Simulation summary

| crystal | symmetry | functional | energy above the convex hull [meV/atom] | crystal binding energy relative to isolated atoms [eV per atom] | density [g cm⁻³] | heat of formation with spin-orbit effects included [eV per atom] |
|---|---|---|---|---|---|---|
| monoclinic RbNaTlF3 | P21/m | r2SCAN meta-GGA | 59 | 3.60 | 5.08 | -2.482 |